CoInSn2 (Immm) | r2SCAN meta-GGA | total magnetic moment per atom 0.00 μ_B/atom
TiTaSe4 (P2/m) | r2SCAN+rVV10 | DOS(E_F) (with SOC) 0.39 per eV per atom
aluminium cyclohexaphosphate (AlP₃O₉) | r2SCAN meta-GGA | K_0 62 GPa
Pt₃Al₅Ge (P3m1, no. 156) | r2SCAN meta-GGA | ω_ln 15.0 meV | r2SCAN London penetration depth λ_L in the clean limit 36 nm | ξ_0 (clean limit, r2SCAN) 1592 nm | λ⟨ω²⟩ (r2SCAN) 230 meV²